Crystal, Symmetry, Theory, Result
Ca3Ni2Si4, #12, DFT (r2SCAN), interband ε2 (3 eV) 8.5; interband ε2 (5 eV) 6.4
MoMnIrGe, #216, DFT (r2SCAN), interband ε2 (3 eV) 24; interband ε2 (5 eV) 12
Y6Pt2Te3S, C2/m, r²SCAN+rVV10, interband ε2 (0.5 eV) 49; interband ε2 (0.75 eV) 29; interband ε2 (1 eV) 19; interband ε2 (1.25 eV) 9.7; interband ε2 (1.5 eV) 4.5; interband ε2 (2 eV) 4.5
PrNi3In6, Pmmn, DFT (r2SCAN), interband ε2 (3 eV) 17; interband ε2 (5 eV) 7.8
Ba2Sr2Ga3, #12, DFT (r2SCAN), interband ε2 (0.5 eV) 43; interband ε2 (0.75 eV) 39; interband ε2 (1 eV) 28; interband ε2 (1.25 eV) 20; interband ε2 (1.5 eV) 20; interband ε2 (2 eV) 12
LaCu2Sb2, #63, DFT (r2SCAN), interband ε2 (0.5 eV) 45; interband ε2 (0.75 eV) 31; interband ε2 (1 eV) 20; interband ε2 (1.25 eV) 16; interband ε2 (1.5 eV) 14; interband ε2 (2 eV) 16
La4Ga2O, #139, DFT (r2SCAN), interband ε2 (3 eV) 8.6; interband ε2 (5 eV) 6.5
Ti2Zn2C, #166, DFT (r2SCAN), interband ε2 (0.5 eV) 36; interband ε2 (0.75 eV) 46; interband ε2 (1 eV) 57; interband ε2 (1.25 eV) 60; interband ε2 (1.5 eV) 45; interband ε2 (2 eV) 26
MoZn3, #194, DFT (r2SCAN), interband ε2 (3 eV) 16; interband ε2 (5 eV) 16
EuYb2SbBr3, #123, r²SCAN+rVV10, interband ε2 (3 eV) 3.3; interband ε2 (5 eV) 3.8
Zr2RhSi, Pmc21, DFT (r2SCAN), interband ε2 (3 eV) 15; interband ε2 (5 eV) 9.8
beta-V2H, #12, DFT (r2SCAN), interband ε2 (3 eV) 22; interband ε2 (5 eV) 7.6
BaLaSe2, P63/mmc, r²SCAN+rVV10, interband ε2 (3 eV) 0.55; interband ε2 (5 eV) 5.6
V6MnSi, Pm-3, DFT (r2SCAN), interband ε2 (0.5 eV) 104; interband ε2 (0.75 eV) 86; interband ε2 (1 eV) 71; interband ε2 (1.25 eV) 62; interband ε2 (1.5 eV) 52; interband ε2 (2 eV) 29
Ta3Cr8Ga, #156, DFT (r2SCAN), interband ε2 (3 eV) 25; interband ε2 (5 eV) 12
BaPd2Bi2, #11, r²SCAN+rVV10, interband ε2 (0.5 eV) 67; interband ε2 (0.75 eV) 45; interband ε2 (1 eV) 25; interband ε2 (1.25 eV) 18; interband ε2 (1.5 eV) 13; interband ε2 (2 eV) 8.3
Pd5CuZn6, Cmmm, DFT (r2SCAN), interband ε2 (0.5 eV) 36; interband ε2 (0.75 eV) 25; interband ε2 (1 eV) 17; interband ε2 (1.25 eV) 13; interband ε2 (1.5 eV) 9.5; interband ε2 (2 eV) 7.8
TbNiIn, #189, DFT (r2SCAN), interband ε2 (0.5 eV) 38; interband ε2 (0.75 eV) 32; interband ε2 (1 eV) 33; interband ε2 (1.25 eV) 21; interband ε2 (1.5 eV) 20; interband ε2 (2 eV) 20
Nb2IrB2, #71, DFT (r2SCAN), interband ε2 (0.5 eV) 71; interband ε2 (0.75 eV) 52; interband ε2 (1 eV) 45; interband ε2 (1.25 eV) 38; interband ε2 (1.5 eV) 29; interband ε2 (2 eV) 24
Ba3PtAg2, #10, DFT (r2SCAN), interband ε2 (3 eV) 6.7; interband ε2 (5 eV) 3.5
Pd2AgAu3, #70, DFT (r2SCAN), interband ε2 (3 eV) 10; interband ε2 (5 eV) 4.8
TaMnFe, #74, DFT (r2SCAN), interband ε2 (3 eV) 19; interband ε2 (5 eV) 11
ThCr2B6, #71, DFT (r2SCAN), interband ε2 (0.5 eV) 71; interband ε2 (0.75 eV) 66; interband ε2 (1 eV) 49; interband ε2 (1.25 eV) 33; interband ε2 (1.5 eV) 27; interband ε2 (2 eV) 18
CoInSn3, C2/m, DFT (r2SCAN), interband ε2 (3 eV) 22; interband ε2 (5 eV) 5.4
MgAl, #123, DFT (r2SCAN), interband ε2 (3 eV) 7.0; interband ε2 (5 eV) 1.3
CaGa6Al2, Immm, DFT (r2SCAN), interband ε2 (3 eV) 18; interband ε2 (5 eV) 4.1
Zn3Ga3Sn, #194, DFT (r2SCAN), interband ε2 (3 eV) 8.6; interband ε2 (5 eV) 1.9
BaAu2AlSe4, #23, r²SCAN+rVV10, interband ε2 (0.5 eV) 4.5; interband ε2 (0.75 eV) 7.8; interband ε2 (1 eV) 7.4; interband ε2 (1.25 eV) 4.4; interband ε2 (1.5 eV) 3.3; interband ε2 (2 eV) 1.9
HfNb4Mo5, #123, DFT (r2SCAN), interband ε2 (0.5 eV) 96; interband ε2 (0.75 eV) 44; interband ε2 (1 eV) 33; interband ε2 (1.25 eV) 29; interband ε2 (1.5 eV) 22; interband ε2 (2 eV) 19
Ca4AuSnN2, #38, DFT (r2SCAN), interband ε2 (0.5 eV) 0.65; interband ε2 (0.75 eV) 3.0; interband ε2 (1 eV) 11; interband ε2 (1.25 eV) 10; interband ε2 (1.5 eV) 8.4; interband ε2 (2 eV) 7.3
TiV2AuN, P4/mmm, DFT (r2SCAN), interband ε2 (3 eV) 15; interband ε2 (5 eV) 7.5
CuNiSe3, #12, DFT (r2SCAN), interband ε2 (0.5 eV) 44; interband ε2 (0.75 eV) 41; interband ε2 (1 eV) 33; interband ε2 (1.25 eV) 33; interband ε2 (1.5 eV) 29; interband ε2 (2 eV) 19